Simulation summary

| Crystal | Space group | Case | Theory | Remark | Result |
|---|---|---|---|---|---|
| stannite Cu2MgSnS4 | - | - | GW (G0W0@r²SCAN) | - | quasiparticle weight at the valence band maximum 0.68; spectral weight of the quasiparticle peak at the CBM 0.75 |
| Ba2VO4 | P2_1/c | O 1s core level | r²SCAN+U | - | binding energy relative to the valence band maximum 530.10 eV |
| BaSr2CuF8 | P-1 | - | HSE | - | theoretical direct band gap 5.69 eV |
| Ba3Sr2Ca3 | Pmmn | - | r²SCAN | - | mean atomic volume 54.4 Å³ per atom |
| Fe2(HPO3)3 | P6_3/m | - | r²SCAN+U | - | shortest H–P bond length 1.40 Å; shortest P–O bond length 1.52 Å; shortest Fe–O bond length 1.93 Å |
| VBr4 | P-42m | - | r²SCAN+U+rVV10 | - | E_f -0.76 eV/atom |
| Ge5Te4Se | C2/m | - | r²SCAN+rVV10 | - | germanium 4s occupation number per atom 1.9; germanium 4s band centre (filled states only, valence band top at zero) -7.75 eV; germanium 4p occupation number per atom 2.1; tellurium 5s occupation number per atom 1.8; tellurium 5s band centre (filled states only, valence band top at zero) -11.74 eV; tellurium 5p occupation number per atom 4.1 |
| Sc2Pd3Zn4 | C2/m | - | r²SCAN | - | dNN(Zn–Zn) 2.58 Å; shortest Sc–Pd bond length 2.69 Å; shortest Pd–Zn bond length 2.72 Å |
| Zr7Pd3 | P6_3mc | - | r²SCAN | - | interband contribution to ε2 at 3 eV 13; interband contribution to ε2 at 5 eV 10 |
| Mg2SnGeN4 | Pmn2_1 | - | HSE12s | - | theoretical Eg 2.93 eV |
| La4Sb2PN2 | C2/m | - | r²SCAN+rVV10 | - | antimony 5p occupation number per atom 3.6; Sb 5p-band center vs. EF (occupied states) -1.80 eV; phosphorus 3p occupation number per atom 3.8; P 3p-band center vs. EF (occupied states) -1.31 eV; nitrogen 2p occupation number per atom 3.8; N 2p-band center vs. EF (occupied states) -1.78 eV |
| AlGeTe | R-3m | - | r²SCAN+rVV10 | - | aluminum 3p occupation number per atom 1.8; germanium 4s occupation number per atom 1.3; germanium 4s band centre (filled states only, valence band top at zero) -8.92 eV; germanium 4p occupation number per atom 2.8; germanium 4p band centre (filled states only, valence band top at zero) -3.13 eV; tellurium 5s occupation number per atom 1.7 |
| Na2Be2Si3O9 | Pnma | - | r²SCAN | - | mean atomic volume 11.8 Å³ per atom |
| Sc3RuGa3Ge2 | P-62m | - | DFT-LDA | - | E_f -0.77 eV/atom |
| non-crystalline ZnSnO3 | - | O-site vacancy | HSE | this method failed its lab check; a learned potential made the glass | standard deviation over sites of the +1/0 transition level above the valence band edge 0.15 eV; standard deviation over sites of the +2/0 transition level above the valence band edge 0.31 eV |
| Y4PtTeS2 | P2/m | - | HSE | - | theoretical Eg 0.00 eV |
| TiPdZn | I4mm | - | r²SCAN | - | density of states at the Fermi energy 0.46 per eV per atom |
| Ni4Ga3 | R-3 | - | r²SCAN | - | interband contribution to ε2 at 3 eV 8.5; interband contribution to ε2 at 5 eV 11 |
| Ti3Mo2Rh | P4/mmm | - | PET-OMat-S (machine-learned potential) | - | mean atomic volume 15.5 Å³ per atom |
| Ca8Mg2NiPt | P-4m2 | - | r²SCAN, from the optical spectrum | - | plasma frequency of the conduction electrons 2.30 eV |
| SrCmAtO6 | P-31c | - | r²SCAN | - | distance to the convex hull 115 meV/atom; crystal density 7.14 g/cm3; net magnetic moment 0.00 μB per formula unit; formation energy per atom including spin-orbit coupling -1.724 eV/atom |
| Ca2Rh2AsP | Pmc21 | - | r²SCAN | - | absorptive part ε2 of the interband dielectric function averaged from 800 to 2500 nm 15 |
| KSn2Cl5 | I4/mcm | - | r²SCAN+rVV10 | - | distance to the convex hull 0.0 meV/atom; atomisation energy per atom 3.32 eV/atom; crystal density 3.50 g/cm3; formation energy per atom including spin-orbit coupling -1.507 eV/atom |
| Cu2Au4ZnIn | R-3m | - | r²SCAN | - | copper 3d density of states at the Fermi energy per eV per copper atom 0.10; gold 5d density of states at the Fermi energy per eV per gold atom 0.072; zinc 3d density of states at the Fermi energy per eV per zinc atom 0.006; indium 5s density of states at the Fermi energy per eV per indium atom 0.13; indium 5p density of states at the Fermi energy per eV per indium atom 0.38 |
| SmAg2Zn | R-3m | - | MACE-MPA-0 (machine-learned potential) | doubtful: it relaxed to a cell whose proportions differ from the given one's by over 8% | Hill shear modulus 22.09 GPa; aggregate Young's modulus Y (VRH) 59.83 GPa; ΔE relative to C2/c 22.59 meV/atom; Poisson's ratio (Hill) 0.354; longitudinal sound speed in the polycrystalline material 3.438 km s⁻¹; transverse elastic wave velocity in the polycrystal 1.633 km s⁻¹ |
| Ni3Zn2Ga | P4/mmm | - | r²SCAN | - | real part of the dielectric function at 633 nm -7.5; ε2 at 633 nm 13 |
| YPd2Sn | - | (110) film, ~7 Å thick | TASK | - | work function φ 3.11 eV |
| Ruddlesden-Popper Sr2HfO4 | I4/mmm | Hf on Sr's site | HSE | further charges may be stable; The perfect crystal gains by a distortion that a defect or a carrier set off in another calculation, so it is probably unstable at 0 K, and these numbers are for the undistorted form; From another starting structure this defect rearranged the whole cell, so a lower form exists, its energies are upper limits, and its levels may be wrong | (+2/0) defect level above the top of the valence band 4.34 eV; (+2/0) defect level below the bottom of the conduction band 0.92 eV |
| RbSnAs | P3m1 | - | vdW-DF | - | directional harmonic mean hole mass ⟨1/mh*⟩⁻¹ 0.343 m₀ |
| non-crystalline GeTeSe (atomic ratio Ge:Te:Se = 40:22:38) | - | - | r²SCAN+rVV10 | a learned potential made the glass; this method failed its lab check; its conductivities tend to be low | Allen–Feldman thermal conductivity κAF at 300 K 0.155 W/(m K); thermal diffusivity α at 300 K 0.117 mm²/s |
| MgMn2F6 | R-3 | - | r²SCAN+U | - | Mg c-axis RMS displacement at 298 K 0.098 Å; 298 K rms displacement ⟨u_⊥c²⟩^(1/2) of magnesium atoms 0.127 Å; Mn c-axis RMS displacement at 298 K 0.111 Å; 298 K rms displacement ⟨u_⊥c²⟩^(1/2) of manganese atoms 0.123 Å; F c-axis RMS displacement at 298 K 0.124 Å; 298 K rms displacement ⟨u_⊥c²⟩^(1/2) of fluorine atoms 0.142 Å |
| SrMn2(P2O7)2 | P-1 | for T = 300 K | r²SCAN+U | - | Λ_median of heat-carrying phonons 9.8 nm; median group velocity of heat-carrying phonons 2.8 km s⁻¹; median relaxation time τ of the heat carriers 3.5 ps |